zirconium silicon telluride in P4/nmm, scheme: MBD-FI, parts: layers by the tool for HSE06 with many-body dispersion => exfoliation energy in HSE06 without a dispersion term -2.9 meV/Å²